Computed values

ZrPdCu4 in F-43m, no. 216 by r²SCAN -> heat of formation -0.3 eV/atom
Hf4N3 in R-3m, no. 166 by r²SCAN -> heat of formation -1.7 eV/atom
Ra2UTiO6 in I4/mmm, no. 139 by r2SCAN+U -> net magnetic moment μ 0.0 μB/atom
K2BaCeS4 in Imma, no. 74 by r2SCAN+rVV10 -> average volume per atom 29 Å³/atom